DFT results

* B1 In2 Mn6 (space group P-3m1): r²SCAN mean atomic volume 15.0 Å³/atom
* Mg2 O4 Pb1 (space group Imma): r²SCAN mean atomic volume 12.3 Å³/atom
* Al2 Au6 Cu1 (space group Fmmm): GGA-PBEsol mean atomic volume 15.8 Å³/atom
* Al1 Cu3 O6 (space group Ia-3): r²SCAN mean atomic volume 9.5 Å³/atom
* Cd1 Cs2 F6 K1 (space group Fm-3m): r²SCAN mean atomic volume 20.1 Å³/atom
* Cd1 Ho1 Li1 P2 (space group P3m1): r²SCAN mean atomic volume 20.1 Å³/atom
* C2 Si3 Sn1 (space group P3m1), +0.75% (0001) biaxial strain: HSE mean atomic volume 15.3 Å³/atom
* Fe3 Ga1 Si2 (space group P6/mmm): PET-OMat-S (machine-learned potential) mean atomic volume 13.5 Å³/atom